{"compound": "orthorhombic Bi2SiO5", "space_group": "Cmc21", "system": "(310) facet, top layer O, then O, from the bulk band edges", "method": "DFT-r2SCAN", "surface ionization energy [eV]": 6.8}
{"compound": "vacancy-ordered double perovskite PdRb2Cl6", "space_group": "Fm-3m", "system": "(111) facet, top layer RbCl3, then Pd, from the bulk band edges", "method": "r2SCAN+rVV10", "surface ionization energy [eV]": 7.0}
{"compound": "tetragonal Sc2O2Te", "space_group": "I4/mmm", "system": "(001) facet, top layer a half-occupied layer of Te, then Sc, from the bulk band edges", "method": "DFT-HSE06", "surface ionization energy [eV]": 5.9}
{"compound": "rhombohedral TmRbS2", "space_group": "R-3m", "system": "(10-14) facet, top layer S, then RbTm, from the bulk band edges", "method": "r2SCAN+rVV10", "remark": "4f levels left out", "surface ionization energy [eV]": 4.8}
{"compound": "tetragonal GaZn2AgSe4", "space_group": "I-42m", "system": "(102) facet", "method": "DFT-r2SCAN", "surface ionization energy [eV]": 5.8}
{"compound": "monoclinic CaBaSiS4", "space_group": "P21/m", "system": "(010) facet, top layer a half-occupied layer of S, then BaCaSiS2, from the bulk band edges", "method": "DFT-HSE06", "surface ionization energy [eV]": 6.6}
{"compound": "cubic SnIn26MoP26", "space_group": "F-43m", "system": "(110) facet", "method": "DFT-r2SCAN", "surface ionization energy [eV]": 5.1}
{"compound": "MoWS3Se", "system": "two-dimensional crystal", "method": "revTPSS", "remark": "doubtful", "ionization energy [eV]": 5.9}
{"compound": "rhombohedral CoZnF6", "space_group": "R-3", "system": "(0001) facet, top layer a half-occupied layer of Zn, then 3 F, from the bulk band edges", "method": "r2SCAN+U", "surface ionization energy [eV]": 10.5}
{"compound": "monoclinic HgCu2SiSeS3", "space_group": "Cm", "system": "(110) facet, top layer a half-occupied layer of Hg, then S, from the bulk band edges", "method": "DFT-HSE06", "surface ionization energy [eV]": 5.6}
{"compound": "monoclinic LaSbO4", "space_group": "P21/c", "system": "(11-2) facet, top layer a half-occupied layer of O, then O, 2 O, a half-occupied layer of O and Sb2O, from the bulk band edges", "method": "DFT-HSE06", "surface ionization energy [eV]": 7.9}
{"compound": "monoclinic AuGeP", "space_group": "C2", "system": "(110) facet, top layer Ge, then Au, from the bulk band edges", "method": "DFT-r2SCAN", "surface ionization energy [eV]": 4.6}
{"compound": "tetragonal NaCsPo", "space_group": "P4/nmm", "system": "(100) facet, 13.4 Å thick", "method": "DFT-PBEsol", "surface ionization energy [eV]": 3.8}
{"compound": "hexagonal Sr3Ba3As2P4", "space_group": "P-62m", "system": "(11-20) facet, top layer Sr, then 2 Sr, from the bulk band edges", "method": "DFT-HSE06", "remark": "The ionisation energy lies outside the usual range, so it may be wrong", "surface ionization energy [eV]": 2.1}
{"compound": "Ni2Ge3O8", "space_group": "C2/m", "system": "(110) surface, ending in O over O and Ni, from the bulk band edges", "method": "r2SCAN+U", "surface ionization energy [eV]": 7.5}
{"compound": "rhombohedral NbLiF6", "space_group": "R-3", "system": "(01-12) facet, top layer F, then 2 F, from the bulk band edges", "method": "DFT-HSE06", "surface ionization energy [eV]": 12.0}
{"compound": "tetragonal ZnHg2Te3", "space_group": "I-4m2", "system": "(100) facet, 11.2 Å thick", "method": "DFT-HSE06", "surface ionization energy [eV]": 5.4}
{"compound": "tetragonal SnMgCu2Te4", "space_group": "I-4", "system": "(103) facet, top layer Sn, then Te, from the bulk band edges", "method": "DFT-HSE06", "surface ionization energy [eV]": 5.3}
{"compound": "tetragonal GaInCuAgTe4", "space_group": "I-4", "system": "(001) facet, top layer a half-occupied layer of CuIn, then 2 Te, from the bulk band edges", "method": "r2SCAN+rVV10", "surface ionization energy [eV]": 4.7}
{"compound": "HfLa2MgO6", "system": "(11-20) thin film, t ≈ 11 Å, outermost O atoms replaced with Se", "method": "DFT-PBEsol", "ionization energy [eV]": 6.8}
{"compound": "trigonal Nb7LaO19", "space_group": "P321", "system": "(10-10) facet, top layer 2 O, then O and 3 O, from the bulk band edges", "method": "DFT-r2SCAN", "surface ionization energy [eV]": 6.7}
{"compound": "olivine-type MgLiAsO4", "system": "(010) facet, top layer a half-occupied layer of Li, then O, from the bulk band edges", "method": "DFT-HSE06", "surface ionization energy [eV]": 8.2}
{"compound": "orthorhombic B2O3", "space_group": "Cmc21", "system": "(100) facet", "method": "DFT-r2SCAN", "surface ionization energy [eV]": 8.8}
{"compound": "barite-type BeBaF4", "system": "(100) facet, top layer Ba, then F, from the bulk band edges", "method": "DFT-HSE06", "surface ionization energy [eV]": 8.3}
{"compound": "rhombohedral MoNiO4", "space_group": "R-3", "system": "(0001) facet", "method": "r2SCAN+U+rVV10", "surface ionization energy [eV]": 8.8}
{"compound": "trigonal ScBa6LiTe4S6", "space_group": "P-3", "system": "(10-10) facet", "method": "r2SCAN+rVV10", "surface ionization energy [eV]": 3.8}
{"compound": "monoclinic SiO2", "space_group": "Cc", "system": "(110) facet, top layer O, then Si, from the bulk band edges", "method": "DFT-r2SCAN", "surface ionization energy [eV]": 8.6, "experimental value": "SiO2 (amorphous): surface ionisation energy 9.4 eV"}
{"compound": "monoclinic Mn2MoP12", "space_group": "C2/c", "system": "(10-1) facet, top layer P, then 3 P, from the bulk band edges", "method": "DFT-HSE06", "surface ionization energy [eV]": 5.6}
{"compound": "triclinic AuP10", "space_group": "P-1", "system": "(-111) facet, top layer Au2P, then 2 P, from the bulk band edges", "method": "DFT-HSE06", "surface ionization energy [eV]": 5.1}
{"compound": "monoclinic CuScCaSe3", "space_group": "P21/m", "system": "(001) facet, 16.9 Å thick", "method": "DFT-r2SCAN", "surface ionization energy [eV]": 5.0}
{"compound": "orthorhombic Th2O9P2", "space_group": "Cmce", "system": "(201) facet, top layer O (out of ThO), then a half-occupied layer of O, OP, Th (out of ThO) and O, from the bulk band edges", "method": "DFT-r2SCAN", "surface ionization energy [eV]": 7.7}
{"compound": "CaGeSe2", "space_group": "R-3m", "system": "(0001) surface", "method": "r2SCAN+rVV10", "surface ionization energy [eV]": 5.1}